CoCu2 in P-3m1, No. 164
functional: r²SCAN
cell volume: 33.80 Å³
number of atoms in the cell: 3

Y3In4AlN8 in C222
functional: GGA-PBEsol
cell volume: 408.1 Å³
number of atoms in the cell: 32
volume per atom: 12.75 Å³